The (001) surface of Ir6NiGa5 (Immm) (6.4 Å film) was studied in PBEsol+DMFT, where its Sommerfeld constant equals 19.96 mJ/(mol K²).

Within PET-MAD, harmonic, at constant volume, on a structure that the potential relaxed and DFT didn't, the aluminum zirconium nitride AlZr3N5 (#12) is found to have a harmonic phonon heat capacity at 298 K calculated with a machine-learned potential of 162.9 J/(mol K).

the magnesium beryllium oxide MgBe3O4 (#31) was studied in r2SCAN, harmonic, where its upper-to-lower edge frequency ratio of the lowest phonon band gap (r2SCAN, 1 if no gap) equals 1, its r2SCAN ZPE equals 103.6 meV atom⁻¹ and its r²SCAN-calculated S_vib at 298 K equals 74.4 J/(mol K).

Within r2SCAN meta-GGA, the Ti-Co-Al compound TiCo6Al5 (#65) is found to have an E above hull of 16 meV atom⁻¹, a cohesive energy of the solid of 4.79 eV atom⁻¹, a density of states at the Fermi level of 0.25 per eV per atom, a γ_band of 7.1 mJ/(mol K²) and a ρ_calc of 6.35 g/cm³.

cadmium metavanadate (CdV2O6) (#62) was studied in r2SCAN, harmonic, at constant volume, where its constant-volume heat capacity at 298 K (r2SCAN, harmonic approximation) equals 165.6 J/(mol K).

Within PBEsol+DMFT, the samarium nickel phosphide SmNi2P2 (#69) ((001) in-plane biaxial strain of +3%) is found to have a Sommerfeld constant of 4.555 mJ/(mol K²).

the magnesium hafnium nitride MgHf3N4 (#221) was studied in PET-OMAD-S (machine-learned potential), where its min. optical phonon freq. at Γ (imag. as negative) equals 144.8 cm-1, its directionally averaged linear coefficient of thermal expansion (CTE) at 300 K equals 7.171 ppm/K, its mode-averaged Grüneisen parameter at T = 300 K equals 1.666, its C_P(T = 300 K) equals 154.00 J/(mol K) and its S(298.15 K) equals 151.12 J/(mol K).

Within PBEsol+DMFT, the Mn-Fe-Al compound MnFeAl (#129) is found to have a Sommerfeld constant of 27.528 mJ/(mol K²).

the La-Ni-Al compound LaNi4Al (#187) was studied in r2SCAN meta-GGA, where its E above hull equals 53 meV atom⁻¹, its cohesive energy of the solid equals 4.72 eV atom⁻¹, its density of states at the Fermi level equals 0.59 per eV per atom, its γ_band equals 8.40 mJ/(mol K²) and its ρ_calc equals 7.53 g/cm³.

Within r2SCAN meta-GGA, the Ba-Zn-Al compound Ba2ZnAl5 (#63) is found to have an E above hull of 88 meV atom⁻¹, a cohesive energy of the solid of 3.14 eV atom⁻¹, a density of states at the Fermi level of 0.44 per eV per atom, a γ_band of 8.32 mJ/(mol K²) and a ρ_calc of 3.93 g/cm³.

Ag4CuNi4 (C2/m) was studied in PBEsol+DMFT, where its Sommerfeld constant equals 52.803 mJ/(mol K²).

Within r2SCAN meta-GGA, the Pd-Au-Ga compound Pd3Au2Ga (#65) is found to have an E above hull of 14 meV atom⁻¹, a cohesive energy of the solid of 4.02 eV atom⁻¹, a density of states at the Fermi level of 0.25 per eV per atom, a γ_band of 3.54 mJ/(mol K²), a ρ_calc of 13.87 g/cm³ and a formation enthalpy with spin-orbit coupling of -0.362 eV atom⁻¹.

Within r2SCAN meta-GGA, Ni3CrSe4 (P-43m) is found to have an E above hull of 89 meV atom⁻¹, a cohesive energy of the solid of 3.84 eV atom⁻¹, a density of states at the Fermi level of 0.70 per eV per atom, a γ_band of 13.12 mJ/(mol K²) and a ρ_calc of 5.76 g/cm³.

ordered Cd0.75Zn0.25Te (#215) was studied in r2SCAN+rVV10, harmonic, where its phonon cutoff frequency from r2SCAN equals 182 cm-1, its r²SCAN-calculated S_vib at 298 K equals 91.8 J/(mol K), its r2SCAN most negative phonon frequency (0 if no imaginary modes) equals 0 cm-1, its one-dimensional root-mean-square displacement of tellurium at 0 K from r2SCAN equals 0.0419 Å, its average vibrational frequency of Te (r2SCAN) equals 110 cm-1 and its average force constant of the Te atoms from the r2SCAN meta-GGA equals 110 N/m.

Y6Mg5Zn (Cmmm) was studied in r2SCAN meta-GGA, where its E above hull equals 14 meV atom⁻¹, its cohesive energy of the solid equals 3.04 eV atom⁻¹, its density of states at the Fermi level equals 1.11 per eV per atom, its γ_band equals 31.4 mJ/(mol K²) and its ρ_calc equals 3.71 g/cm³.

ErSF (#129) was studied in r2SCAN meta-GGA, where its C_V at 50 K equals 13.8 J/(mol K), its C_V at 100 K equals 36.0 J/(mol K), its C_V at 200 K equals 59.4 J/(mol K), its C_V at 298 K equals 67.2 J/(mol K), its C_V at 600 K equals 72.9 J/(mol K) and its C_V at 1000 K equals 74.1 J/(mol K).